Computed values

[PET-OMAD-S (machine-learned potential)] WTaN in P4/nmm: lowest optical phonon at the zone centre (negative if imaginary) = 108.3 cm⁻¹, mean linear thermal expansion coefficient at 300 K = 4.563 10⁻⁶/K, mean Grüneisen parameter at 300 K = 1.567, heat capacity at constant pressure at 300 K = 62.49 J/(mol K), entropy at 298.15 K = 72.84 J/(mol K)
[r²SCAN, harmonic] Ir₃ScB in Pm3̄m: ratio of the lowest phonon gap's upper edge to its lower (1 if there is no gap) by r2SCAN = 2.54, zero-point energy by r2SCAN = 46.5 meV per atom, vibrational entropy at 298 K by r2SCAN = 155.0 J/(mol K)